First-principles data

When ordered Ba0.5Sr0.5HfO3 (P42/mcm) is calculated with MACE-MPA-0 (machine-learned potential), the unit cell volume is 289.2 Å³ and the number of atoms in the cell is 20.
We ran MACE-MPA-0 (machine-learned potential) on elpasolite cesium sodium scandium chloride and found that its unit cell volume is 1214 Å³ and its number of atoms in the cell is 40.
When YRh2Zn3 (P6/mmm) is calculated with HSE12s+SOC, the unit cell volume is 100.5 Å³, the number of atoms in the cell is 6 and the volume per atom is 16.75 Å³.
We ran DFT-LDA on Ti2V3Mo (R-3m) and found that its unit cell volume (hexagonal axes, Z = 3) is 260.2 Å³ and its volume per atom is 14.45 Å³.
We ran PET-OMat-S (machine-learned potential) on ordered Ga0.5Al0.5N (P4/mmm) and found that its unit cell volume is 36.39 Å³ and its number of atoms in the cell is 4.
When V2Pt3Zn (P4/mmm) is calculated with DFT-LDA, the unit cell volume (Z = 1) is 81.08 Å³.
We ran DFT (r2SCAN) on HfNi3Cu2 (R3m) and found that its unit cell volume (hexagonal axes, 18 atoms) is 222.1 Å³.
When Co3NiSi4 (R3) is calculated with DFT (PBEsol), the unit cell volume (hexagonal axes) is 257.9 Å³ and the number of atoms in the cell is 24.
When BiAlO3 (R3m) is calculated with PBE+D3(BJ), the unit cell volume (hexagonal axes, 15 atoms) is 194.4 Å³ and the volume per atom is 12.96 Å³.
We ran DFT (r2SCAN) on CaCu2AgAl2 (Cmmm) and found that its unit cell volume (Z = 2) is 206.8 Å³.
When Nb5MnRh4 (P4/mmm) is calculated with PET-OMat-S (machine-learned potential), the unit cell volume is 157.6 Å³ and the number of atoms in the cell is 10.
We ran SevenNet-0 (machine-learned potential) on MgVIrZn (F-43m) and found that its unit cell volume (16 atoms) is 235.3 Å³.
When KTmSiS4 (P21) is calculated with DFT (r2SCAN), the unit cell volume (14 atoms) is 340.9 Å³ and the volume per atom is 24.35 Å³.
We ran DFT (r2SCAN) on Sr2PtGa (R3m) and found that its unit cell volume (hexagonal axes) is 408.1 Å³ and its number of formula units Z is 3.
When FeI2F (P42/mmc) is calculated with r2SCAN+rVV10, the unit cell volume (8 atoms) is 213.5 Å³.
We ran rVV10 on PtTaNbS4Se2 (Cm) and found that its unit cell volume (Z = 2) is 377.0 Å³.